- monoclinic TiTaC (P2$_{1}$/m): SevenNet-0 (machine-learned potential) unit cell volume (Z = 2) 81.98 Å³
- pyrite-type zinc disulfide: GGA-PBEsol unit cell volume 203.0 Å³, number of formula units Z 4
- CdHg3SeTe3 (R3m): PET-MAD-S 1.6 (machine-learned potential) conventional cell volume (hexagonal axes) 814.5 Å³, number of formula units Z 3
- tetragonal CdZn$_{2}$S$_{2}$Se (I$\bar{4}$m2): Stillinger-Weber (force field) unit-cell volume (12 atoms) 270.7 Å³
- orthorhombic Sc$_{7}$Fe$_{2}$Te$_{2}$ (Imm2): PET-OMat-S (machine-learned potential) volume of the unit cell (Z = 2) 471.8 Å³
- monoclinic BiSb$_{2}$S$_{5}$ (C2): r²SCAN+rVV10 cell volume 3222 Å³, number of formula units Z 16
- tetragonal strontium gallium tantalate (Sr$_{2}$GaTaO$_{6}$) (I4/m): SevenNet-0 (machine-learned potential) cell volume (20 atoms) 253.2 Å³
- rhombohedral Ba$_{2}$SrIn$_{3}$Sn$_{3}$H$_{3}$ (R3): MACE-MPA-0 (machine-learned potential) cell volume V (hexagonal axes) 928.7 Å³, number of formula units Z 3
- Li2Mg2SbAs (P4mm): SCAN cell volume V 133.1 Å³, number of formula units Z 1, volume per atom 22.18 Å³
- tetragonal cadmium(II) sulfide (CdS) (P4$_{2}$/mnm): r²SCAN+D4 volume of the unit cell (Z = 4) 210.7 Å³
- bcc elemental iron (Im$\bar{3}$m): GGA-PBE cell volume 22.91 Å³, number of atoms in the cell 2
- C10H20I2N2O2Si2 (P21/c): r²SCAN+rVV10 volume of the unit cell (Z = 2) 827.6 Å³